First-principles data

tetragonal Co₂IrGa₃ intermetallic (P4/mmm)
functional: DFT (r2SCAN)
nearest neighbours (Co–Ga): 2.48 Å
nearest neighbours (Ir–Ga): 2.61 Å

hexagonal Ta₄V₃ intermetallic (P6/mmm)
functional: DFT (r2SCAN)
nearest neighbours (V–V): 2.48 Å
nearest neighbours (Ta–Ta): 2.57 Å

tetragonal Ra₂BiO₄ (radium bismuth oxide) (I4/mmm)
functional: DFT (r2SCAN)
nearest neighbours (Bi–O): 2.20 Å
nearest neighbours (Ra–O): 2.67 Å

monoclinic CoNi₃Si₄ (cobalt nickel silicide) (Pm)
functional: DFT (r2SCAN)
nearest neighbours (Co–Si): 2.24 Å
nearest neighbours (Ni–Si): 2.25 Å

hexagonal Y₁₀Si₃Sb₃ (P-62m)
functional: DFT (r2SCAN)
nearest neighbours (Y–Si): 2.96 Å
nearest neighbours (Y–Sb): 3.00 Å
nearest neighbours (Y–Y): 3.07 Å

orthorhombic Cs₂KLuAs₂ (cesium potassium lutetium arsenide) (Ibam)
functional: r2SCAN+rVV10
nearest neighbours (Lu–As): 2.78 Å
nearest neighbours (K–As): 3.30 Å
nearest neighbours (Cs–As): 3.64 Å

monoclinic Tl₄WF₇ (thallium tungsten fluoride) (C2/m)
functional: r2SCAN+U
nearest neighbours (W–F): 2.06 Å
nearest neighbours (Tl–F): 2.38 Å

Sr4InBi (Pmmn)
functional: DFT (r2SCAN)
nearest neighbours (Sr–In): 3.25 Å
nearest neighbours (Sr–Bi): 3.35 Å
nearest neighbours (Sr–Sr): 3.72 Å

trigonal Li₃YbSb₂ (lithium ytterbium antimonide) (P-3m1)
functional: DFT (r2SCAN)
nearest neighbours (Li–Sb): 2.73 Å
nearest neighbours (Li–Li): 2.86 Å
nearest neighbours (Yb–Sb): 3.17 Å

Sc6RuAl3 (P21/m)
functional: DFT (r2SCAN)
nearest neighbours (Sc–Ru): 2.67 Å
nearest neighbours (Sc–Al): 2.85 Å

Hg2PCl (Pmma)
functional: r2SCAN+rVV10
nearest neighbours (Hg–P): 2.41 Å
nearest neighbours (Hg–Cl): 2.65 Å

hexagonal ZrTiAl intermetallic (P6₃/mmc)
functional: DFT (r2SCAN)
nearest neighbours (Ti–Al): 2.70 Å
nearest neighbours (Zr–Zr): 2.93 Å